Formula; Symmetry; Case; Theory; Remark; Result
BeSiP2; I-42d; -; DFT-r2SCAN; -; atomic volume 16.7 Å³/atom
BiMg2GaO6; R3; electrons; HSE06+SOC; -; "max. power factor/τ (T = 300 K) 2.5 ×10¹⁰ W/(m K² s); max. power factor/τ (T = 600 K) 6.6 ×10¹⁰ W/(m K² s); max. power factor/τ (T = 900 K) 12 ×10¹⁰ W/(m K² s)"
MnInWO6; P42nm, #102; -; r2SCAN+U; -; μ0M 0.45 T
Tl2PdPt3S6; P-3m1, #164; -; DFT-r2SCAN; -; "shortest Pt–S distance 2.35 Å; shortest Pd–S distance 2.42 Å; shortest Tl–Pt distance 3.05 Å"
1T-TaSe2/monolayer SnO contact; -; -; r2SCAN+rVV10 with HSE06 band edges; this method failed a lab check: a barrier's change between two contacts, against spectra; "Ec − EF at the interface 2.628 eV; EF − Ev at the interface 1.361 eV"
Na6CaI8; Fm-3m; at 300 K; r2SCAN+rVV10; -; "median mean free path of heat-carrying phonons 17 nm; median heat-carrier speed 1.3 km/s; thermal-conductivity-weighted median phonon lifetime 12 ps"
Rb2NiZn6; P321, #150; -; DFT-PBEsol; -; "ρ 4.29 g/cm³; electronic density of states at the Fermi level N(EF) 0.47 per eV per atom"
Sc6AlGaN2; Fm-3m; -; HISS+SOC; -; calculated band gap 0.00 eV
Rb4B9S9 (1-10) surface; P-1, #2; top layer S, then Rb, from the bulk band edges; DFT-HSE06; -; valence band maximum below the vacuum level 5.60 eV
B3N2As; I-4m2, #119; [110] axis strained uniaxially by +2.25%; DFT-PBEsol; -; "wavenumber of the lowest-lying optical phonon at the Brillouin zone centre (negative if imaginary) 254.2 cm⁻¹; Tr(κL)/3 at 300 K 91.51 W/m·K; isotopically pure lattice thermal conductivity κ_pure at 300 K, averaged over x, y and z 95.07 W/m·K"
BeCdSi2P4; I-4, #82; P monovacancy (VP); r2SCAN with HSE06 band edges; -; "(+/0) thermodynamic transition level above the valence band edge 0.72 eV; (+/0) thermodynamic transition level below the conduction band edge 1.33 eV; (0/-) thermodynamic transition level above the valence band edge 1.27 eV; (0/-) thermodynamic transition level below the conduction band edge 0.78 eV"
Cu5(SeO3)4Cl2; P21/c, #14; -; DFT-HSE06; -; calculated Eg^dir 3.39 eV
K7CaGd2B15O30; R32, #155; -; DFT-r2SCAN; -; "in-plane (ab) hole effective mass 3.8 m_0; effective mass of holes in the c direction 4.5 m_0"
Ca3HfPt4; P4/mmm, #123; -; DFT-r2SCAN; -; ΔEf -1.00 eV per atom
alpha-quartz SiO2; P3221; Ge on Si's site next to S on O's site; DFT-HSE06; the host may rearrange around Ge_Si–S_O(-2); "(-/2-) thermodynamic transition level above the valence band edge 6.90 eV; (-/2-) thermodynamic transition level below the conduction band edge 0.89 eV"
Li2OsBr6; P-31m, #162; -; r2SCAN+rVV10 shifted to the HSE06 gap; -; "calculated absorption threshold measured from the band-gap energy 0.01 eV; direct contribution to the absorption coefficient at 589 nm 4.2 per μm; ideal solar cell efficiency for a 0.5 μm thick absorber with direct absorption only 29.6 %"